First-principles data

tetragonal iron platinum in I4₁/amd, No. 141; HSE06; calculated band gap E_g 0.00 eV [measured: FePt (P4/mmm): band gap = 0 eV (metallic, no gap)]
MgFeF4 in Cmmm; r²SCAN+U; 3d orbital population per Fe atom (occupied states) 6.1; band center ε_3d − E_VBM of occupied Fe states -3.43 eV; 2p orbital population per F atom (occupied states) 5.8; band center ε_2p − E_VBM of occupied F states -5.63 eV